DFT results

Task: estimate the r²SCAN + spin-orbit coupling result for tetragonal As4 Be1 Cd1 Sn2 [I-42m, no. 121] (remark: The undoped crystal's own electrons and holes change the coefficient by 10 μV/K or more up to 10¹⁹ per cm³ at 600 K and up to 10²⁰ at 900 K, and the second set's often at heavier doping and lower temperature too. Those values, of which some even have their sign reversed, hang on the gap, and on giving electrons and holes the same relaxation time. r2SCAN usually makes a gap too narrow. HSE06 gives these bands a gap of 0.60 eV).
Answer: undoped Seebeck coefficient (a, 300 K) -284 μV/K, undoped Seebeck coefficient (a, 600 K) -191 μV/K, undoped Seebeck coefficient (a, 900 K) -147 μV/K, undoped Seebeck coefficient (c, 300 K) -294 μV/K, undoped Seebeck coefficient (c, 600 K) -160 μV/K and undoped Seebeck coefficient (c, 900 K) -103 μV/K

Task: estimate the r²SCAN + spin-orbit coupling result for AgBiTe2 [R-3m] (remark: The undoped crystal's own electrons and holes change the coefficient by 10 μV/K or more up to 10²⁰ per cm³ at 300 K, up to 10²⁰ at 600 K and up to 10²¹ at 900 K, and the second set's often at heavier doping and lower temperature too. Those values hang on the overlap, and on giving electrons and holes the same relaxation time. r2SCAN can close a real gap. HSE06 gives these bands a gap of 0.15 eV).
Answer: undoped Seebeck coefficient (300 K) 20 μV/K, undoped Seebeck coefficient (600 K) 23 μV/K and undoped Seebeck coefficient (900 K) 17 μV/K

Q: What does r²SCAN + spin-orbit coupling give for Ca2AuN [Cmcm] (remark: The undoped crystal's own electrons and holes change the coefficient by 10 μV/K or more up to 10²⁰ per cm³ at 300 K, up to 10²⁰ at 600 K and up to 10²¹ at 900 K, and the second set's often at heavier doping and lower temperature too. Those values, of which some even have their sign reversed, hang on the overlap, and on giving electrons and holes the same relaxation time. r2SCAN can close a real gap. HSE06 gives these bands no gap)?
A: The undoped Seebeck coefficient (c, 300 K) is -37 μV/K, the undoped Seebeck coefficient (c, 600 K) is -19 μV/K and the undoped Seebeck coefficient (c, 900 K) is -3 μV/K.

Task: estimate the HSE06 + spin-orbit coupling result for Bi2Te3-type In2Te3 [R-3m].
Answer: undoped Seebeck coefficient (a, 300 K) -2 μV/K, undoped Seebeck coefficient (a, 900 K) -18 μV/K, undoped Seebeck coefficient (c, 600 K) 28 μV/K and undoped Seebeck coefficient (c, 900 K) 35 μV/K

Q: What does r²SCAN + spin-orbit coupling give for monoclinic Ge1 Pt1 Se4 [C2/m, no. 12] (remark: The undoped crystal's own electrons and holes change the coefficient by 10 μV/K or more up to 10¹⁸ per cm³ at 600 K and up to 10¹⁹ at 900 K, and the second set's often at heavier doping and lower temperature too. Those values hang on the gap, and on giving electrons and holes the same relaxation time. r2SCAN usually makes a gap too narrow. HSE06 gives these bands a gap of 0.94 eV)?
A: The undoped Seebeck coefficient (best conducting, 600 K) is 393 μV/K, the undoped Seebeck coefficient (best conducting, 900 K) is 265 μV/K, the undoped Seebeck coefficient (second, 600 K) is -129 μV/K, the undoped Seebeck coefficient (second, 900 K) is -119 μV/K, the undoped Seebeck coefficient (third, 600 K) is -295 μV/K and the undoped Seebeck coefficient (third, 900 K) is -48 μV/K.

Task: estimate the r²SCAN + spin-orbit coupling result for triclinic Ba1 P8 [P-1, no. 2] (remark: The undoped crystal's own electrons and holes change the coefficient by 10 μV/K or more up to 10¹⁸ per cm³ at 900 K, and the second set's often at heavier doping and lower temperature too. Those values hang on the gap, and on giving electrons and holes the same relaxation time. r2SCAN usually makes a gap too narrow. HSE06 gives these bands a gap of 1.44 eV).
Answer: undoped Seebeck coefficient (best conducting, 600 K) 128 μV/K, undoped Seebeck coefficient (second, 600 K) -81 μV/K, undoped Seebeck coefficient (third, 600 K) -574 μV/K and undoped Seebeck coefficient (third, 900 K) -433 μV/K

Q: What does r²SCAN + spin-orbit coupling give for Ca3Al2Si2 [Immm] (remark: The undoped crystal's own electrons and holes change the coefficient by 10 μV/K or more up to 10²¹ per cm³ at 300 K, up to 10²¹ at 600 K and up to 10²¹ at 900 K, and the second set's often at heavier doping and lower temperature too. Those values, of which some even have their sign reversed, hang on the overlap, and on giving electrons and holes the same relaxation time. r2SCAN can close a real gap. HSE06 gives these bands no gap)?
A: The undoped Seebeck coefficient (c, 300 K) is -4 μV/K, the undoped Seebeck coefficient (c, 600 K) is -13 μV/K and the undoped Seebeck coefficient (c, 900 K) is -27 μV/K.

Task: estimate the r²SCAN + spin-orbit coupling result for tetragonal Al1 Cu2 Ga1 Te4 [I-42m, no. 121] (remark: The undoped crystal's own electrons and holes change the coefficient by 10 μV/K or more up to 10¹⁸ per cm³ at 600 K and up to 10¹⁹ at 900 K, and the second set's often at heavier doping and lower temperature too. Those values, of which some even have their sign reversed, hang on the gap, and on giving electrons and holes the same relaxation time. r2SCAN usually makes a gap too narrow. HSE06 gives these bands a gap of 0.88 eV).
Answer: undoped Seebeck coefficient (300 K) -254 μV/K, undoped Seebeck coefficient (600 K) -154 μV/K and undoped Seebeck coefficient (900 K) -110 μV/K